{"formula": "Y₄PtPS₂", "sg": "P2/m", "xc": "r2SCAN meta-GGA", "L* (CIELAB colour)": 58, "a*": -8, "b* value": -8, "C*ab": 11}
{"formula": "Y₄IrAg₃", "sg": "P4/mmm", "xc": "r2SCAN meta-GGA", "L* (CIELAB colour)": 70, "a*": 7, "b* value": 7, "C*ab": 10}
{"formula": "ordered Ta₁.₅Nb₀.₅GeC", "sg": "P3m1", "xc": "r2SCAN meta-GGA", "L* (CIELAB colour)": 77, "a*": 1, "b* value": 1, "C*ab": 1}
{"formula": "Sc₃NSe", "sg": "Cmcm", "xc": "r2SCAN meta-GGA", "L* (CIELAB colour)": 68, "a*": 3, "b* value": 11, "C*ab": 11}
{"formula": "AgZn₂MnS₄", "sg": "I4̄2m", "xc": "r2SCAN meta-GGA", "L* (CIELAB colour)": 43, "a*": -1, "b* value": -14, "C*ab": 14}
{"formula": "Dy₆FeTe₂", "sg": "P6̄2m", "xc": "r2SCAN+rVV10", "L* (CIELAB colour)": 75, "a*": -5, "b* value": 9, "C*ab": 10}
{"formula": "MnFeSi₄", "sg": "P4/mmm", "xc": "r2SCAN meta-GGA", "L* (CIELAB colour)": 72, "a*": -1, "C*ab": 2}
{"formula": "Ba₂Bi", "sg": "I4/mmm", "xc": "r2SCAN+rVV10", "L* (CIELAB colour)": 69, "a*": -2, "b* value": 1, "C*ab": 3}
{"formula": "Ta2NbRh3", "sg": "P4/mmm", "xc": "r2SCAN meta-GGA", "L* (CIELAB colour)": 82, "a*": -3, "b* value": 1, "C*ab": 3}
{"formula": "PdPt₂Ga₂", "sg": "R3̄m", "xc": "r2SCAN meta-GGA", "L* (CIELAB colour)": 80, "a*": 1, "b* value": 16, "C*ab": 16}
{"formula": "TiNiRhIn", "sg": "I4̄m2", "xc": "r2SCAN meta-GGA", "L* (CIELAB colour)": 79, "a*": -2, "b* value": 5, "C*ab": 5}
{"formula": "Mg₂Rh₅GaP₂", "sg": "P4/mbm", "xc": "r2SCAN meta-GGA", "L* (CIELAB colour)": 77, "a*": 0.00, "b* value": 4, "C*ab": 4}
{"formula": "ZrTaCu2Ge4", "sg": "P4mm", "xc": "r2SCAN meta-GGA", "L* (CIELAB colour)": 79, "a*": 0.00, "b* value": 4, "C*ab": 4}
{"formula": "CuAgZn", "sg": "C2/m", "xc": "r2SCAN meta-GGA", "L* (CIELAB colour)": 91, "a*": 3, "b* value": 25, "C*ab": 26}
{"formula": "LaMgPd₂Si₂", "sg": "P3̄m1", "xc": "r2SCAN meta-GGA", "L* (CIELAB colour)": 69, "a*": 2, "b* value": 3, "C*ab": 3}
{"formula": "Au₂AlBi", "sg": "R3̄m", "xc": "r2SCAN meta-GGA", "L* (CIELAB colour)": 88, "a*": -3, "b* value": 3, "C*ab": 4}
{"formula": "AuTi₄S₈", "sg": "F4̄3m", "xc": "r2SCAN meta-GGA", "L* (CIELAB colour)": 66, "a*": -3, "b* value": 6, "C*ab": 7}
{"formula": "Ti₂MoGe", "sg": "P4/mmm", "xc": "r2SCAN meta-GGA", "L* (CIELAB colour)": 79, "a*": 2, "b* value": -1, "C*ab": 2}
{"formula": "AuHfN", "sg": "I4/mmm", "xc": "r2SCAN meta-GGA", "L* (CIELAB colour)": 71, "a*": 5, "b* value": 10, "C*ab": 12}
{"formula": "Ca₄Zn₃Ga", "sg": "R3̄m", "xc": "r2SCAN meta-GGA", "L* (CIELAB colour)": 79, "a*": 1, "b* value": -5, "C*ab": 5}
{"formula": "La₃Au₂In₉", "sg": "Immm", "xc": "r2SCAN meta-GGA", "L* (CIELAB colour)": 82, "a*": 1, "b* value": 1, "C*ab": 1}
{"formula": "Ag3AuTe2", "sg": "Ibam", "xc": "r2SCAN+rVV10", "L* (CIELAB colour)": 72, "a*": 0.00, "b* value": -2, "C*ab": 2}
{"formula": "La₃Ni₂As₂N₃", "sg": "I4/mmm", "xc": "r2SCAN meta-GGA", "L* (CIELAB colour)": 63, "a*": -1, "b* value": -2, "C*ab": 2}
{"formula": "MnPd₆As", "sg": "P4/mmm", "xc": "r2SCAN meta-GGA", "L* (CIELAB colour)": 83, "a*": -2, "b* value": 0.00, "C*ab": 2}
{"formula": "Mn₂TiGe", "sg": "Fm3̄m", "xc": "r2SCAN meta-GGA", "L* (CIELAB colour)": 76, "a*": 4, "b* value": 1, "C*ab": 4}
{"formula": "CaY₄Se₅", "sg": "I4/m", "xc": "r2SCAN meta-GGA", "L* (CIELAB colour)": 71, "a*": 15, "b* value": 64, "C*ab": 66}
{"formula": "Ca₅AgIn₄", "sg": "P4/mmm", "xc": "r2SCAN meta-GGA", "L* (CIELAB colour)": 80, "a*": 7, "b* value": 4, "C*ab": 8}
{"formula": "Ca₂MgGeN", "sg": "P4/mmm", "xc": "r2SCAN meta-GGA", "L* (CIELAB colour)": 60, "a*": 6, "b* value": -7, "C*ab": 9}
{"formula": "Zr₃NiAl₂N", "sg": "Fd3̄m", "xc": "r2SCAN meta-GGA", "L* (CIELAB colour)": 77, "a*": -4, "b* value": 11, "C*ab": 12}
{"formula": "Ag4Au3Ge", "sg": "Immm", "xc": "r2SCAN meta-GGA", "L* (CIELAB colour)": 88, "a*": -1, "b* value": 13, "C*ab": 13}
{"formula": "LaTiN₂", "sg": "Pmmn", "xc": "r2SCAN meta-GGA", "L* (CIELAB colour)": 55, "a*": 22, "b* value": 5, "C*ab": 23}
{"formula": "LaRu₂B₂", "sg": "Fddd", "xc": "r2SCAN meta-GGA", "L* (CIELAB colour)": 77, "a*": 0.00, "b* value": 4, "C*ab": 4}